crystal; space group; theory; energy above hull (E_hull) [meV per atom]; atomization energy per atom [eV/atom]; total DOS at the Fermi energy [per eV per atom]; unrenormalised electronic heat capacity coefficient [mJ/(mol K²)]; volumetric mass density [g cm⁻³]
orthorhombic Y-Ag-Ga compound Y₃Ag₄Ga₄; Immm, no. 71; r2SCAN; 44; 3.68; 0.44; 11.3; 7.27